DFT results

At the r2SCAN level, Y₂PdAl₈ (space group #123) shows a modulus of rigidity of 68.3 GPa, an elastic modulus of 164 GPa, a Poisson's ratio σ of 0.20, a density of 4.07 g/cm^3, a modulus of hydrostatic compression of 89.9 GPa and an AU of 0.07. According to r2SCAN+rVV10, SrMgBi₂ (space group #129) has an interband part of Im ε(ω) at a photon energy of 3 eV of 14 and an interband part of Im ε(ω) at a photon energy of 5 eV of 7.3. According to r2SCAN+U+rVV10, Rb2CuVCl6 (space group P-3m1) has an E_hull of 1 meV atom⁻¹ and a density of 3.40 g/cm^3. At the r2SCAN level, Li4ErY3Se8 (space group R-3m) shows a ΔEf of -1.96 eV per atom. According to r2SCAN+rVV10 shifted to the HSE06 gap, YBiO₂I₂ (space group #99) has a no(589 nm) of 2.60 and a real part of the refractive index for E ∥ c at 589 nm of 2.40. According to r2SCAN with HSE06 band edges, Pb on the Bi site in monoclinic Ba₂BiSbO₆ has a photoluminescence linewidth at 300 K for recombination of a conduction-band electron with the defect in charge state 0 of 0.52 eV. According to PBEsol, SrIrCuZn (space group R3m) (-1% uniaxial strain along [1-100]) has a density of electronic states g(E) within roughly 0.2 eV on either side of the Fermi level of 0.448 states/eV per atom, an average electron speed at the Fermi level of 4.773 10⁵ m/s, a strain-induced change in total energy of 0.892 meV atom⁻¹ and an axial stress under uniaxial loading (tensile positive) of -1.405 GPa. At the r2SCAN level, MnPt₂Zn (space group #123) shows an EFG tensor eigenvalue Vzz for Mn of -2.49 ×10²¹ V/m², a ηQ(Mn) of 0.00, a modulus of the manganese nuclear quadrupole coupling e²Qq/h of 19.9 MHz, a highest-frequency Mn NQR line of 5.96 MHz, an EFG tensor eigenvalue Vzz for Zn of -1.14 ×10²¹ V/m² and a ηQ(Zn) of 0.00. At the r2SCAN+rVV10 with HSE06 band edges level, trigonal silicon nitride (101̄0) deposited on orthorhombic potassium aurate (001) shows a valence band offset of the film with respect to the substrate of 0.141 eV and a conduction band offset of the film with respect to the substrate of 3.38 eV. According to r2SCAN + spin-orbit coupling, Y(OH)₃ (space group #148) has a spin splitting ΔEVB of 0.00 meV, a spin-splitting parameter α of the valence band of 0.00 eV Å, a spin splitting of the conduction band of 0.00 meV and a spin-splitting coefficient αCB of 0.00 eV Å. According to r2SCAN shifted to the HSE06 gap, TlBiF₆ (space group #163) has a refractive index extrapolated to infinite wavelength of 1.68, an electronic contribution to the dielectric constant of 2.83, a n at 589 nm of 1.72, a Δn(λ → ∞) of 0.045, a birefringence (λ = 589 nm) of 0.052 and a constringence of 22. At the rev-vdW-DF2 level, AuGaSSe (space group #156) shows a c44 of 2.62 GPa.